Compound & Symmetry & Theory & Calculated excess of the least direct gap over the band gap, by the optimally tuned hybrid [eV] \\
\hline
CaPtF6 & R-3 & an optimally tuned hybrid (PBE-based, with a spin-orbit correction) & 0.07 \\
double perovskite MgBa$_2$TeO$_6$ & - & an optimally tuned hybrid (PBE-based, with a spin-orbit correction) & 0.00 \\
Sc$_2$BiSbO$_8$ & #13 & an optimally tuned hybrid (PBE-based, with a spin-orbit correction) & 0.00 \\